Simulation summary

MnZrSnO6 (P42nm), 600 K
functional: r2SCAN+U
50% quantile of the κL-weighted phonon frequency distribution for a 100 nm grain size: 106 cm-1
90% quantile of the κL-weighted phonon frequency distribution for a 100 nm grain size: 260 cm-1

Ba2VO(PO4)2 (C2/c), 300 K
functional: r2SCAN+U
50% quantile of the κL-weighted phonon frequency distribution for a 100 nm grain size: 61 cm-1
90% quantile of the κL-weighted phonon frequency distribution for a 100 nm grain size: 429 cm-1

AlPS4 (aluminum thiophosphate) (P-42c), 300 K
functional: r2SCAN+rVV10
50% quantile of the κL-weighted phonon frequency distribution for a 100 nm grain size: 191 cm-1
90% quantile of the κL-weighted phonon frequency distribution for a 100 nm grain size: 325 cm-1

Zn3CrN4 (Pmn21), 300 K
functional: r²SCAN
50% quantile of the κL-weighted phonon frequency distribution for a 100 nm grain size: 85 cm-1
90% quantile of the κL-weighted phonon frequency distribution for a 100 nm grain size: 180 cm-1